{"compound": "Mn3AlB4", "space_group": "Pmmm", "system": "double counting: fixed, bands: pbesol, kelvin: 600", "method": "PBEsol+DMFT at 600 K with a fixed double counting", "magnetic ions' share of the states at the poorer edge of the gap by DMFT, taken as 0 if there is no gap or a wide band sets it [%]": 0.00}
{"compound": "ScTi2Co3", "space_group": "P4/mmm", "method": "r²SCAN+DMFT at 600 K with a fixed double counting", "magnetic ions' share of the states at the poorer edge of the gap by DMFT, taken as 0 if there is no gap or a wide band sets it [%]": 0.00}
{"compound": "spinel Ni2LiO4", "system": "double counting: following, bands: r2scan, kelvin: 600", "method": "r²SCAN+DMFT at 600 K", "magnetic ions' share of the states at the poorer edge of the gap by DMFT, taken as 0 if there is no gap or a wide band sets it [%]": 0.00}
{"compound": "AlCo4La2", "space_group": "P-6m2", "system": "double counting: fixed, kelvin: 600", "method": "PBEsol+DMFT at 600 K with a fixed double counting", "magnetic ions' share of the states at the poorer edge of the gap by DMFT, taken as 0 if there is no gap or a wide band sets it [%]": 0.00}
{"compound": "Ti3FeLi2O8", "space_group": "R3m", "method": "r²SCAN+DMFT at 600 K", "magnetic ions' share of the states at the poorer edge of the gap by DMFT, taken as 0 if there is no gap or a wide band sets it [%]": 0.00}
{"compound": "Li8RhS6", "space_group": "R-3", "system": "double counting: fixed, bands: r2scan, kelvin: 600", "method": "r²SCAN+DMFT at 600 K with a fixed double counting", "magnetic ions' share of the states at the poorer edge of the gap by DMFT, taken as 0 if there is no gap or a wide band sets it [%]": 0.00}
{"compound": "Ni2RhIn3", "space_group": "Cmmm", "system": "double counting: fixed, bands: r2scan, kelvin: 600", "method": "r²SCAN+DMFT at 600 K with a fixed double counting", "magnetic ions' share of the states at the poorer edge of the gap by DMFT, taken as 0 if there is no gap or a wide band sets it [%]": 0.00}
{"compound": "Ti5Sb", "space_group": "C2/m", "system": "double counting: fixed, bands: r2scan, kelvin: 600", "method": "r²SCAN+DMFT at 600 K with a fixed double counting", "magnetic ions' share of the states at the poorer edge of the gap by DMFT, taken as 0 if there is no gap or a wide band sets it [%]": 0.00}
{"compound": "Co2RhZn2", "space_group": "I4/mmm", "system": "double counting: fixed, bands: r2scan, kelvin: 600", "method": "r²SCAN+DMFT at 600 K with a fixed double counting", "magnetic ions' share of the states at the poorer edge of the gap by DMFT, taken as 0 if there is no gap or a wide band sets it [%]": 0.00}
{"compound": "In2Co3O8", "space_group": "C2/m", "system": "double counting: following, bands: r2scan, kelvin: 600", "method": "r²SCAN+DMFT at 600 K", "magnetic ions' share of the states at the poorer edge of the gap by DMFT, taken as 0 if there is no gap or a wide band sets it [%]": 0.00}
{"compound": "Co4Fe3Hf", "space_group": "Im-3m", "system": "double counting: fixed, bands: pbesol, kelvin: 600", "method": "PBEsol+DMFT at 600 K with a fixed double counting", "magnetic ions' share of the states at the poorer edge of the gap by DMFT, taken as 0 if there is no gap or a wide band sets it [%]": 0.00, "mean lasting moment of the Fe atoms by DMFT [μB]": 2.47}
{"compound": "TiMnRuGa", "space_group": "F-43m", "system": "double counting: fixed, bands: pbesol, kelvin: 600", "method": "PBEsol+DMFT at 600 K with a fixed double counting", "magnetic ions' share of the states at the poorer edge of the gap by DMFT, taken as 0 if there is no gap or a wide band sets it [%]": 0.00}
{"compound": "Ti3MgN4", "space_group": "Cmmm", "method": "PBEsol+DMFT at 600 K", "magnetic ions' share of the states at the poorer edge of the gap by DMFT, taken as 0 if there is no gap or a wide band sets it [%]": 0.00}
{"compound": "L10 PtFe", "space_group": "P4/mmm", "system": "double counting: fixed, bands: pbesol, kelvin: 600", "method": "PBEsol+DMFT at 600 K with a fixed double counting", "magnetic ions' share of the states at the poorer edge of the gap by DMFT, taken as 0 if there is no gap or a wide band sets it [%]": 0.00, "mean lasting moment of the Fe atoms by DMFT [μB]": 2.66}
{"compound": "CoCaBH", "space_group": "P4/nmm", "method": "PBEsol+DMFT at 600 K with a fixed double counting", "magnetic ions' share of the states at the poorer edge of the gap by DMFT, taken as 0 if there is no gap or a wide band sets it [%]": 0.00}
{"compound": "Fe", "space_group": "I-43m", "system": "double counting: fixed, bands: r2scan, kelvin: 600", "method": "r²SCAN+DMFT at 600 K with a fixed double counting", "magnetic ions' share of the states at the poorer edge of the gap by DMFT, taken as 0 if there is no gap or a wide band sets it [%]": 0.00, "mean lasting moment of the Fe atoms by DMFT [μB]": 1.29}